{"compound": "Cu2In2NiPdZr2", "space_group": "P-4m2", "method": "r2SCAN", "shear modulus of elasticity [GPa]": 51.0, "modulus of elasticity in tension [GPa]": 137, "Poisson ratio": 0.34, "density [g/cc]": 8.88, "bulk modulus of elasticity [GPa]": 141, "Ranganathan–Ostoja-Starzewski anisotropy index": 1.3}
{"compound": "AgCaCuF6", "space_group": "P-31c", "method": "r2SCAN", "shear modulus of elasticity [GPa]": 17.7, "modulus of elasticity in tension [GPa]": 48.2, "Poisson ratio": 0.36, "density [g/cc]": 4.34, "bulk modulus of elasticity [GPa]": 47.9, "Ranganathan–Ostoja-Starzewski anisotropy index": 0.91}
{"compound": "Zn2SiO5", "space_group": "Imm2", "method": "r2SCAN", "shear modulus of elasticity [GPa]": 31.9, "modulus of elasticity in tension [GPa]": 86.5, "Poisson ratio": 0.36, "density [g/cc]": 3.65, "bulk modulus of elasticity [GPa]": 100, "Ranganathan–Ostoja-Starzewski anisotropy index": 0.67}
{"compound": "PtZr5", "space_group": "P4/mmm", "method": "r2SCAN", "shear modulus of elasticity [GPa]": 42.0, "modulus of elasticity in tension [GPa]": 111, "Poisson ratio": 0.33, "density [g/cc]": 8.32, "bulk modulus of elasticity [GPa]": 106, "Ranganathan–Ostoja-Starzewski anisotropy index": 1.1}
{"compound": "Ca2HfSb4Y", "space_group": "P2/m", "method": "r²SCAN+rVV10", "shear modulus of elasticity [GPa]": 27.4, "modulus of elasticity in tension [GPa]": 70.6, "Poisson ratio": 0.29, "density [g/cc]": 5.94, "bulk modulus of elasticity [GPa]": 55.8, "Ranganathan–Ostoja-Starzewski anisotropy index": 2.3}
{"compound": "BaO6RhRu", "space_group": "P312", "method": "r2SCAN", "shear modulus of elasticity [GPa]": 35.6, "modulus of elasticity in tension [GPa]": 95.0, "Poisson ratio": 0.34, "density [g/cc]": 5.44, "bulk modulus of elasticity [GPa]": 85.3, "Ranganathan–Ostoja-Starzewski anisotropy index": 1.5}
{"compound": "C3H12NNaO8P2", "space_group": "P-1", "method": "r²SCAN+rVV10", "shear modulus of elasticity [GPa]": 14.4, "modulus of elasticity in tension [GPa]": 37.7, "Poisson ratio": 0.31, "density [g/cc]": 1.93, "bulk modulus of elasticity [GPa]": 30.2, "Ranganathan–Ostoja-Starzewski anisotropy index": 1.4}
{"compound": "CaCuGa", "space_group": "C2/m", "method": "r2SCAN", "shear modulus of elasticity [GPa]": 31.1, "modulus of elasticity in tension [GPa]": 79.6, "Poisson ratio": 0.28, "density [g/cc]": 4.91, "bulk modulus of elasticity [GPa]": 59.3, "Ranganathan–Ostoja-Starzewski anisotropy index": 0.68}
{"compound": "InO6TaV", "space_group": "C2/c", "method": "r²SCAN+U", "shear modulus of elasticity [GPa]": 81.7, "modulus of elasticity in tension [GPa]": 213, "Poisson ratio": 0.30, "density [g/cc]": 7.11, "bulk modulus of elasticity [GPa]": 175, "Ranganathan–Ostoja-Starzewski anisotropy index": 0.35}
{"compound": "B3Ir", "space_group": "P6_3/mmc", "method": "r2SCAN", "shear modulus of elasticity [GPa]": 136, "modulus of elasticity in tension [GPa]": 354}
{"compound": "Al2MnPu", "space_group": "Cmcm", "method": "r2SCAN", "shear modulus of elasticity [GPa]": 43, "modulus of elasticity in tension [GPa]": 108}
{"compound": "As4Ba3", "space_group": "Fdd2", "method": "r²SCAN+rVV10", "shear modulus of elasticity [GPa]": 19.6, "modulus of elasticity in tension [GPa]": 50.0, "Poisson ratio": 0.28, "density [g/cc]": 5.16, "bulk modulus of elasticity [GPa]": 37.1, "Ranganathan–Ostoja-Starzewski anisotropy index": 0.16}
{"compound": "O5Ti2Y", "space_group": "Pmmn", "method": "r2SCAN", "shear modulus of elasticity [GPa]": 51, "modulus of elasticity in tension [GPa]": 134}
{"compound": "TiAu4Zn", "space_group": "C2/m", "method": "r2SCAN", "shear modulus of elasticity [GPa]": 35.5, "modulus of elasticity in tension [GPa]": 98.8, "Poisson ratio": 0.39, "density [g/cc]": 15, "bulk modulus of elasticity [GPa]": 147, "Ranganathan–Ostoja-Starzewski anisotropy index": 4.2}
{"compound": "As2CaLi4", "space_group": "R-3m", "method": "r2SCAN", "shear modulus of elasticity [GPa]": 36.8, "modulus of elasticity in tension [GPa]": 85.5, "Poisson ratio": 0.16, "density [g/cc]": 2.88, "bulk modulus of elasticity [GPa]": 41.8, "Ranganathan–Ostoja-Starzewski anisotropy index": 0.19}
{"compound": "Ba2Zn3", "space_group": "Immm", "method": "r²SCAN+rVV10", "shear modulus of elasticity [GPa]": 10, "modulus of elasticity in tension [GPa]": 28}